Computed values

According to DFT-r2SCAN, Ta8Nb2Hg4C5 in P-3m1 has an elongation of the equilibrium crystal shape of 1, a flatness of the Wulff construction of 7.68, a fraction of the Wulff shape covered by the predominant {hkl} family of 80 %, an average surface energy of the equilibrium crystal shape of 0.65 J m-2, an E_f of a 5 nm nanoparticle of -0.353 eV atom⁻¹ and a sphericity (Wulff construction) of 0.49.